According to r2SCAN+U+rVV10, CsRbCo2Br8 (P-1) has a mean atomic volume of 35 Å³ per atom.
At the PET-OMAD-S (machine-learned potential) level, LaPt2Ga (R-3m) shows a ΔEf of -0.9 eV/atom.
According to HISS, Pb3O4 (#135) (at the r²SCAN equilibrium geometry) has a calculated band gap of 2.5 eV. Measurements on it find a band gap of 2.1 eV (diffuse reflectance spectroscopy).
At the r2SCAN+rVV10 level, Sn2Ca3S7 (#173) (at 300 kelvin) shows a median vg of heat-carrying phonons along the direction of lowest κ of 1.7 km s⁻¹ and a median phonon lifetime (heat-carrying modes, minimum-κ direction) of 29 ps.
According to DFT (r2SCAN), HgPbLi2F8 (#12) has a ΔEf of -2.3 eV/atom.
According to r2SCAN with HSE06 band edges, a potassium-on-barium substitution (KBa) in Al4Ba3O9 (#2) (2i Wyckoff site with reduced coordinates (0.3, 0.22, 0.46)) (remark: further charges may be stable) has an acceptor level (1-/0) above Ev of 1.66 eV and an acceptor level (1-/0) below Ec of 3.76 eV.
At the DFT (r2SCAN) level, TiCaC (#129) shows a density of 2.70 g/cc, a decomposition energy (negative if stable) of 47 meV per atom, a cohesive energy Ec of 5.40 eV/atom and an electronic density of states at the Fermi level N(EF) of 0.33 per eV per atom.
According to DFT (r2SCAN), CuIrZrMg (#216) has a Zr 4d partial density of states at the Fermi level per eV per Zr atom of 0.94, an Ir 5d partial density of states at the Fermi level per eV per Ir atom of 0.48 and a Cu 3d partial density of states at the Fermi level per eV per Cu atom of 0.16.
According to r2SCAN + SOC, p-type transport in ZnMg2CaF8 (#65) has a S (900 K, doping 1e+18 cm⁻³) of 890 uV/K, a S (900 K, doping 1e+19 cm⁻³) of 692 uV/K, a S (900 K, doping 1e+20 cm⁻³) of 494 uV/K and a S (900 K, doping 1e+21 cm⁻³) of 295 uV/K.
At the DFT (r2SCAN) level, IrIn2MgO6 (#146) shows a mean atomic volume of 12 Å³ per atom.
At the DFT (r2SCAN) level, a neutral cadmium vacancy (VCd) (site 3 of 4) in ZnCd7S8 (#44) (cell size N_atoms = 32) shows a mean radial displacement of the defect's first coordination shell (positive outward) of 0.100 Å and a largest displacement of a host atom of 0.255 Å.
According to DFT (r2SCAN), ThAl (Cmcm) has a ΔEf of -0.4 eV/atom.
According to r2SCAN+U shifted to the HSE06 gap, Cr2SiO4 (#70) has a refractive index n (λ → ∞) of 1.91, an ε∞ of 3.64, a real part of the complex refractive index at 589 nm of 1.95, an optical anisotropy Δn in the long-wavelength limit of 0.098, a birefringence (λ = 589 nm) of 0.118 and an Abbe number of 33.
According to DFT (r2SCAN), Ga2Zn5Ag4 (#12) has a density of electronic states at εF of 0.24 per eV per atom.
According to r2SCAN+U, SnFeSr4O8 (#123) has an avg. Bader charge (Sr) of 1.60 e, an avg. Bader charge (Fe) of 1.94 e, an avg. Bader charge (Sn) of 2.60 e and an avg. Bader charge (O) of -1.37 e.
At the DFT (r2SCAN) level, Ga2Mn3Ho3Si (#189) shows a plasma energy ħω_p of 1.69 eV, a √⟨v_F²⟩ of 2.04 ×10⁵ m/s, a ρλ of 42.3 ×10⁻¹⁶ Ω m², a lowest plasma frequency ωp of 0.82 eV, an ωp,max of 2.69 eV and a product of resistivity and electron mean free path along the most favourable axis of 18.0 ×10⁻¹⁶ Ω m².
At the DFT (r2SCAN) level, Sm2Bi2Ti3O12 (I4/mmm) shows a VB1–VB2 splitting of 0.00 eV.
According to r2SCAN+rVV10, In2Te2S (#44) has a formation energy relative to the convex hull of 45 meV per atom, a cohesive energy Ec of 3.17 eV/atom, a density of 5.25 g/cc and a heat of formation with spin-orbit effects included of -0.489 eV/atom.
According to DFT (r2SCAN), AuNi2Mn (#139) has a DOS at the Fermi level (SOC included) of 0.61 per eV per atom.
According to DFT (r2SCAN), IrCo (#62) has a density of electronic states at εF of 1.09 per eV per atom.
According to hybrid DFT (HSE06), VGeBi (I4mm) has a calculated band gap of 0.0 eV.
According to DFT (r2SCAN), a neutral Fe vacancy in FeCoAl12 (Amm2) (Fe-rich) has an energy of formation of 2.1 eV.
According to r2SCAN+U shifted to the HSE06 gap, Fe2Ba3TeO9 (#186) has a refractive index n (λ → ∞) of 2.05, an ε∞ of 4.22, a real part of the complex refractive index at 589 nm of 2.12, an optical anisotropy Δn in the long-wavelength limit of 0.027, a birefringence (λ = 589 nm) of 0.035 and an Abbe number of 23.
According to DD-RSH-CAM, a fluorine-on-selenium substitution (FSe) in CdAg2GeTe2Se2 (#5) has a transition level (1-/1+) above Ev of 0.87 eV and a transition level (1-/1+) below Ec of 0.14 eV.
At the MS-B86bl level, NiCoTi (#107) (pressure: 7.5 GPa) shows a N(E) within ~0.2 eV of EF of 0.554 states/eV per atom, a mean carrier speed at the Fermi energy of 2.616 10⁵ m/s, a near-EF spin polarization of 17.52 % and a largest local spin magnetic moment μ_spin of 1.226 μB.
According to DFT (r2SCAN), LaCa2 (#63) has a density of electronic states at εF of 0.78 per eV per atom.
According to DFT (r2SCAN), CuAgF3 (#14) has a band-gap shift per unit pressure of -34.1 meV/GPa, a calculated band-gap deformation potential dE_g/d ln V of 2.37 eV, a calculated logarithmic volume derivative of the minimum direct bandgap of 2.48 eV, a d ln M/d ln V of 0.06 and a modulus of hydrostatic compression of 69.5 GPa.
At the r2SCAN+rVV10 level, a-ZnO-Ga2O3 (molar ratio 68.4:31.6) (remark: a learned potential made the glass) shows a glass-limit thermal conductivity at 300 K from Cahill's formula of 0.95 W/(m K), a Cahill-Pohl minimum thermal conductivity at high temperature of 1.1 W/(m K), a longitudinal speed of sound of 5.07 km s⁻¹ and a transverse acoustic velocity of 2.58 km s⁻¹.
At the DFT-PBEsol level, PtIr2Ti3 (#123) (under biaxial strain of -2.4% in the (001) plane) shows a minimum optical phonon frequency ω_min at the Γ point (imaginary modes negative) of 67.83 cm^-1.
At the r2SCAN shifted to the HSE06 gap level, Zn2TlLiO4 (#121) shows a calculated onset energy in excess of the band gap Eg of 0.01 eV, an absorption threshold for vertical transitions at α = 10 μm⁻¹ of 2.31 eV, a direct absorption coefficient at 589 nm of 7.9 per μm and a limiting efficiency of a 0.5-micrometre-thick solar cell based on the direct absorption spectrum of 25.8 %.
According to r2SCAN+rVV10, CdLaRbTe3 (#63) has a mean atomic volume of 37 Å³ per atom.
According to DFT (r2SCAN), Cd2SnHg3Te6 (Cm) has a mean atomic volume of 29 Å³ per atom.